Simulation summary

Within GGA-PBE, In₂GaPAs₂ (space group No. 119) is found to have a volume of the unit cell of 318.9 Å³ and a number of formula units Z of 2.